Computed values

DFT (r2SCAN) predicts that Sr2SnS4 in #40 has a single-axis r.m.s. amplitude of vibration of S at 0 K of 5.6 pm, a single-axis r.m.s. amplitude of vibration of S at 300 K of 11.9 pm, a single-axis r.m.s. amplitude of vibration of Sr at 0 K of 5.0 pm, a single-axis r.m.s. amplitude of vibration of Sr at 300 K of 14.0 pm, a single-axis r.m.s. amplitude of vibration of Sn at 0 K of 3.9 pm and a single-axis r.m.s. amplitude of vibration of Sn at 300 K of 10.3 pm.
r²SCAN+rVV10 predicts that Ba2GaPuS5 in #36 has a 5p-projected electron count per Ba site in the occupied bands of 6.0, a band center ε_5p − E_VBM of occupied Ba states of -12.90 eV, a 4s-projected electron count per Ga site in the occupied bands of 1.0, a band center ε_4s − E_VBM of occupied Ga states of -8.41 eV, a 4p-projected electron count per Ga site in the occupied bands of 1.7 and a 6d-projected electron count per Pu site in the occupied bands of 2.1.
DFT (r2SCAN) predicts that BaPd2O4 in I41/a has an elastic shear modulus of 25.3 GPa, a Young's modulus of elasticity of 69.8 GPa, a Poisson's ratio σ of 0.38, a volumetric mass density of 6.73 g/cm3, a bulk modulus (K) of 90.7 GPa and a universal anisotropy index (5G_V/G_R + K_V/K_R − 6) of 5.9.
hybrid DFT (HSE06) gives C16H18FN in #5 a calculated smallest direct band-gap energy E_g,dir of 3.50 eV and a calculated electronic band gap E_g with SOC included of 3.47 eV.
hybrid DFT (HSE06) predicts that Ba3GeO4 in Pmn21 has a calculated bandgap energy of 3.50 eV.
DFT (r2SCAN) gives Ru2Al3 in #139 a slope of ω(P) for the highest-energy phonon of 2.9 cm-1/GPa, a γ_i of the highest-frequency mode of 1.34, a lowest Grüneisen parameter among modes from 50 cm-1 upward of 1.34 and a B_0 of 194 GPa.
GLLB-SC predicts that GeSi3 in R3m (-0.8% biaxial strain in the (0001) plane) has a calculated direct band gap of 1.739 eV.
DFT (PBEsol) gives Cd2Si in #225 a ΔH_f of 0.20 eV per atom.
DFT (r2SCAN) predicts that ordered W0.75Mo0.25 in #225 has a tungsten 5d density of states at the Fermi energy per eV per tungsten atom of 0.36 and a molybdenum 4d density of states at the Fermi energy per eV per molybdenum atom of 0.48.
DFT (r2SCAN) gives the (010) surface of SrCaYRuO6 in Pc (ending in O over O and Sr) an occupied surface-state energy relative to the VBM of 0.21 eV and an average surface stress (f_xx + f_yy)/2 (positive in tension) of 0.5 N/m.
r²SCAN+rVV10 gives LaAuBi in #166 a perceptual lightness L* of 71, a colour parameter a* of 0.00, a b* (CIELAB color) of -5 and a CIE 1976 a,b chroma of 5.
DFT (PBEsol) predicts that CaIrSi3 in I4mm (remark: without LO-TO splitting) has a top zone-centre optical mode of 388 cm⁻¹.